First-principles data

| formula | space group | functional | remark | result |
|---|---|---|---|---|
| tetragonal TiZr$_{2}$ | I4/mmm, no. 139 | r2SCAN | - | crystallographic density D$_{x}$ 5.920 g/cm3; average nearest-neighbor distance 3.017 angstrom; unit-cell parameter a 3.023 angstrom; unit-cell edge length c 14.14 angstrom; average of the 12 shortest interatomic distances from the Ti site 3.019 angstrom |
| triclinic Ga$_{2}$AlSbTe$_{6}$ | P1, no. 1 | r²SCAN+rVV10 | - | crystallographic density D$_{x}$ 5.39 g/cm3; energy relative to the most stable decomposition products 22 meV per atom; cohesive energy E$_{c}$ 3.10 eV per atom |
| a-Al$_{0.8}$Hf$_{0.2}$O$_{0.64}$N$_{0.64}$ | - | r²SCAN+rVV10 | a learned potential made the glass | dens. 4.863 g/cm3; modulus of elasticity in tension 184.398 GPa; mean number of nearest neighbours around a cation 4.594; average bond length d$_{avg}$ 1.928 angstrom; ΔE$_{f}$ -2.300 eV per atom |
| rhombohedral Ca$_{5}$Sm$_{2}$Rh | R$\bar{3}$m, no. 166 | r2SCAN | - | crystallographic density D$_{x}$ 3.24 g/cm3; energy relative to the most stable decomposition products 42 meV per atom; density of states at the Fermi level 1.01 per eV per atom |
| monoclinic Al$_{3}$RhO$_{6}$ | Pc, no. 7 | r2SCAN | - | crystallographic density D$_{x}$ 5.13 g/cm3; energy relative to the most stable decomposition products 50 meV per atom; cohesive energy E$_{c}$ 5.99 eV per atom |
| orthorhombic Al$_{3}$PAs$_{2}$ | Immm, no. 71 | r2SCAN | - | crystallographic density D$_{x}$ 4.150 g/cm3; average nearest-neighbor distance 2.557 angstrom; unit-cell parameter a 3.653 angstrom; b 5.189 angstrom; unit-cell edge length c 11.05 angstrom; average of the 6 shortest interatomic distances from the Al site 2.595 angstrom |
| NaInSnF6 | P312 | PBEsol | - | crystallographic density D$_{x}$ 3.828 g/cm3; average nearest-neighbor distance 2.106 angstrom; unit-cell parameter a 5.832 angstrom; unit-cell edge length c 5.456 angstrom; average of the 6 shortest interatomic distances from the Sn site 1.988 angstrom |
| a-(In$_{2}$O$_{3}$)$_{0.465}$(WO$_{3}$)$_{0.279}$(Al$_{2}$O$_{3}$)$_{0.085}$(HfO$_{2}$)$_{0.171}$ | - | r²SCAN+rVV10 | a learned potential made the glass | dens. 6.812 g/cm3; modulus of elasticity in tension 93.384 GPa; mean number of nearest neighbours around a cation 5.474; average bond length d$_{avg}$ 2.064 angstrom; ΔE$_{f}$ -2.256 eV per atom |
| trigonal In$_{2}$HfF$_{6}$ | P$\bar{3}$m1, no. 164 | r²SCAN+rVV10 | - | crystallographic density D$_{x}$ 4.80 g/cm3 |
| Co$_{70}$B$_{30}$ metallic glass | - | r2SCAN | a learned potential made the glass | dens. 8.079 g/cm3; average CN 12.005; average bond length d$_{avg}$ 2.349 angstrom; ΔE$_{f}$ -0.010 eV per atom |
| monoclinic Nb$_{2}$Ni$_{3}$P$_{4}$ | P2/m, no. 10 | r²SCAN+rVV10 | - | crystallographic density D$_{x}$ 6.24 g/cm3; energy relative to the most stable decomposition products 85 meV per atom; cohesive energy E$_{c}$ 5.44 eV per atom; density of states at the Fermi level 0.60 per eV per atom |
| monoclinic SrCa$_{8}$Rh$_{2}$ | C2/m, no. 12 | r2SCAN | - | crystallographic density D$_{x}$ 2.53 g/cm3 |
| RhVO4 | I41md | r2SCAN | - | crystallographic density D$_{x}$ 5.96 g/cm3; energy relative to the most stable decomposition products 22 meV per atom; cohesive energy E$_{c}$ 5.40 eV per atom |
| triclinic Cu$_{2}$MoO$_{6}$ | P$\bar{1}$, no. 2 | r2SCAN | - | crystallographic density D$_{x}$ 4.13 g/cm3; energy relative to the most stable decomposition products 48 meV per atom; cohesive energy E$_{c}$ 4.61 eV per atom |
| hexagonal ZrFe$_{6}$Ge$_{6}$ | P6/mmm, no. 191 | r2SCAN | - | crystallographic density D$_{x}$ 7.92 g/cm3; energy relative to the most stable decomposition products -15 meV per atom; cohesive energy E$_{c}$ 4.59 eV per atom; density of states at the Fermi level 0.19 per eV per atom |
| monoclinic CaAlNbO$_{5}$ | C2/c, no. 15 | r2SCAN | - | crystallographic density D$_{x}$ 3.96 g/cm3 |